Computed values

| formula | space group | method | mass density [g/cc] | formation energy ΔE_cp relative to the most competing phases [meV atom⁻¹] | energy of cohesion [eV atom⁻¹] |
|---|---|---|---|---|---|
| CaThP2 | R-3m | r²SCAN | 5.40 | -44 | 5.34 |